First-principles data

In5GaAs2Sb4 (Pm) by r²SCAN (remark: doubtful) -> density of electronic states g(E) within roughly 0.4 eV on either side of the Fermi level 0.451 states/eV per atom
NbPtSi on top of SiGe(110) by r2SCAN with HSE06 band edges (remark: this method failed its lab check) -> Schottky barrier height for electrons 0.84 eV, Schottky barrier height for holes 0.19 eV
ZnIrCl6 (C2) by r²SCAN -> mean-field estimate of the ordering temperature 213 K, Weiss constant θ 213 K, energy width of the spin-wave spectrum 174 meV
Al7 La2 Ni1 (I4₁md) by r²SCAN (remark: metallic, and in good metals electrons carry most of the heat) -> B/G 1.54, longitudinal wave speed cL 5.92 km/s, transverse wave speed cT 3.49 km/s, Debye velocity 3.87 km/s, θD 423 K, minimum lattice thermal conductivity 0.97 W/(m K)
Ag2 Al1 Au4 (Cmmm) by r²SCAN -> Drude plasma energy ħΩ_p 6.71 eV, √⟨v_F²⟩ 11.0 ×10⁵ m/s, resistivity–mean free path product (ρλ) 12.7 ×10⁻¹⁶ Ω m², ħω_p,min 5.94 eV, largest principal plasma frequency 7.16 eV, resistivity–mean free path product along the best axis 10.8 ×10⁻¹⁶ Ω m²
Ge1 Ta1 Ti1 (P6̄2m) by GGA-PBEsol -> density of electronic states g(E) within roughly 0.4 eV on either side of the Fermi level 0.775 states/eV per atom
Ca1 La1 Pd1 (I4mm) by r²SCAN -> E_form -0.48 eV per atom
H8 Ir1 O8 Sr2 (P2₁/c) by r2SCAN and HSE06 -> frequency of the strongest IR mode 2945 cm^-1, integrated IR intensity (strongest peak) 2919 km/mol, total infrared intensity 14178 km/mol, ωLO,max 3761 cm^-1